Simulation summary

At the DFT-r2SCAN level, intermetallic SrPtSn in P213 shows a heat of formation of -0.91 eV per atom.